First-principles data

PET-MAD-S 1.6 (machine-learned potential) run on Au3Cu [Pmm2] finished: cell volume (4 atoms) = 65.65 Å³
PBEsol run on PtY2O2 [I4/mmm] finished: cell volume V (Z = 2) = 167.3 Å³, volume per atom = 16.73 Å³